First-principles data

Compound; Space group; Method; Result
Na6ZnSn2; C2/m; r2SCAN; "conventional cell volume 501.5 Å³; number of formula units Z 2"
Pt2MoO7; C2; r2SCAN; "unit-cell volume 439.6 Å³; number of atoms in the cell 40"
CSi3; Pmn21; GFN1-xTB (tight binding); "volume of the unit cell (Z = 2) 128.5 Å³; volume per atom 16.06 Å³"
RhBi3Te; P21/m; r²SCAN+rVV10; "unit cell volume 290.1 Å³; number of formula units Z 2; volume per atom 29.01 Å³"
NbW; Cmmm; mBEEF; cell volume V (4 atoms) 65.07 Å³
rock-salt BiSe; -; AM05; "conventional cell volume (8 atoms) 223.2 Å³; volume per atom 27.91 Å³"
ScSe2; C2/m; r2SCAN; "cell volume 293.4 Å³; number of atoms in the cell 12; volume per atom 24.45 Å³"
YFeSi; P4/nmm; r2SCAN; "cell volume V 110.3 Å³; number of formula units Z 2; volume per atom 18.39 Å³"
TiSi39C40; Pm; OFR2; "volume of the conventional unit cell 839.2 Å³; number of atoms in the cell 80; volume per atom 10.49 Å³"
BaGa2TiO6; R-3m; r2SCAN; "unit cell volume (hexagonal axes) 2854 Å³; number of formula units Z 24; volume per atom 11.89 Å³"
Sr2NiSi3; Pmm2; r²SCAN+rVV10; "cell volume V 131.7 Å³; number of atoms in the cell 6"
β-TiPt; -; r²SCAN+rVV10; cell volume (Z = 1) 31.28 Å³